{"formula": "CaPbF6", "sg": "R-3", "xc": "GGA-PBEsol", "remark": "doubtful: it relaxed to a cell whose proportions differ from the given one's by over 8%", "conventional cell volume (hexagonal axes, 24 atoms) [Å³]": 443.1, "volume per atom [Å³]": 18.46}
{"formula": "monoclinic AgAuGe2Se2S4", "sg": "Cm", "xc": "BEEF-vdW", "conventional cell volume (20 atoms) [Å³]": 533.5}
{"formula": "zinc-blende SiGe", "sg": "F-43m", "xc": "GFN1-xTB (tight binding)", "conventional cell volume [Å³]": 185.2, "number of formula units Z": 4, "volume per atom [Å³]": 23.15}
{"formula": "La2CoIrB2", "sg": "P21", "xc": "r²SCAN", "conventional cell volume [Å³]": 217.0, "number of atoms in the cell": 12}
{"formula": "orthorhombic ordered HfGa0.75Al0.25", "sg": "Pmm2", "xc": "r²SCAN", "conventional cell volume (8 atoms) [Å³]": 149.2}
{"formula": "cubic V6AlAs", "sg": "F4132", "xc": "r²SCAN", "conventional cell volume [Å³]": 856.3, "number of atoms in the cell": 64, "volume per atom [Å³]": 13.38}
{"formula": "orthorhombic GeCl2", "sg": "Pnma", "xc": "rev-vdW-DF2", "conventional cell volume [Å³]": 298.7, "number of atoms in the cell": 12, "volume per atom [Å³]": 24.89}
{"formula": "monoclinic Zr2Te3SeCl4", "sg": "Cm", "xc": "PET-MAD-S 1.6 (machine-learned potential)", "conventional cell volume [Å³]": 605.3, "number of atoms in the cell": 20}
{"formula": "CsCl-type LuAu", "xc": "SCAN", "conventional cell volume (Z = 1) [Å³]": 41.66, "volume per atom [Å³]": 20.83}
{"formula": "tetragonal Pt5Au4", "sg": "I4/mmm", "xc": "r²SCAN", "conventional cell volume (Z = 2) [Å³]": 291.8}
{"formula": "MgFeIr2", "sg": "Fm-3m", "xc": "rVV10", "conventional cell volume [Å³]": 231.7, "number of atoms in the cell": 16}
{"formula": "MgZnSSe", "sg": "Pm", "xc": "r²SCAN", "conventional cell volume [Å³]": 181.5, "number of formula units Z": 2}
{"formula": "trigonal InAl2NAs2", "sg": "P3m1", "xc": "r²SCAN+rVV10", "conventional cell volume [Å³]": 119.8, "number of formula units Z": 1}
{"formula": "orthorhombic NbW3", "sg": "Cmcm", "xc": "r²SCAN", "conventional cell volume [Å³]": 261.3, "number of formula units Z": 4, "volume per atom [Å³]": 16.33}
{"formula": "GdCu2I5", "sg": "C2/c", "xc": "r²SCAN+rVV10", "conventional cell volume (Z = 4) [Å³]": 1077, "volume per atom [Å³]": 33.67}
{"formula": "NiAs-type IrSn", "sg": "P63/mmc", "xc": "SOGGA", "conventional cell volume [Å³]": 76.04, "number of formula units Z": 2}
{"formula": "monoclinic TiVO4", "sg": "C2/m", "xc": "GGA-PBEsol", "conventional cell volume (24 atoms) [Å³]": 276.8}
{"formula": "SiO2", "sg": "I-43m", "xc": "r²SCAN", "conventional cell volume [Å³]": 672.1, "number of formula units Z": 12}
{"formula": "Ti5Al3C", "sg": "P63/mcm", "xc": "PET-OMAD-S (machine-learned potential)", "conventional cell volume (Z = 2) [Å³]": 267.7}
{"formula": "orthorhombic In3VO4", "sg": "Imm2", "xc": "LDA", "conventional cell volume (Z = 2) [Å³]": 272.1}
{"formula": "monoclinic K3ZnP2H", "sg": "Cm", "xc": "r²SCAN", "conventional cell volume [Å³]": 452.1, "number of atoms in the cell": 14, "volume per atom [Å³]": 32.29}
{"formula": "TiRh7", "sg": "Fm-3m", "xc": "optB86b-vdW", "conventional cell volume (32 atoms) [Å³]": 442.8}
{"formula": "cubic HfPdCuIn", "sg": "F-43m", "xc": "GGA-PBEsol", "conventional cell volume (Z = 4) [Å³]": 264.5}
{"formula": "orthorhombic ordered Ga0.25Al0.75As", "sg": "Pmm2", "xc": "MN15", "conventional cell volume [Å³]": 180.4, "number of atoms in the cell": 8}
{"formula": "K3NaSn2O6", "sg": "C2/m", "xc": "r²SCAN", "conventional cell volume (24 atoms) [Å³]": 339.4}
{"formula": "orthorhombic ZrVCo", "sg": "Cmcm", "xc": "r²SCAN", "conventional cell volume [Å³]": 359.0, "number of formula units Z": 8, "volume per atom [Å³]": 14.96}
{"formula": "monoclinic Zr2N2O", "sg": "C2/m", "xc": "PBEsol0", "conventional cell volume [Å³]": 285.9, "number of formula units Z": 4}
{"formula": "tetragonal SiS4", "sg": "I-42d", "xc": "r²SCAN", "conventional cell volume (Z = 4) [Å³]": 543.6}
{"formula": "tetragonal ZrNi4As2", "sg": "P42/mnm", "xc": "r²SCAN+rVV10", "conventional cell volume (14 atoms) [Å³]": 182.4}
{"formula": "CaF2-type NiSi2", "xc": "r²SCAN+rVV10", "conventional cell volume (Z = 4) [Å³]": 155.4, "volume per atom [Å³]": 12.95}
{"formula": "orthorhombic LaCuSiTe4", "sg": "Cmm2", "xc": "r²SCAN+rVV10", "conventional cell volume (28 atoms) [Å³]": 854.6}
{"formula": "antifluorite K2S", "xc": "GGA-PBE", "conventional cell volume (12 atoms) [Å³]": 417.6, "volume per atom [Å³]": 34.80}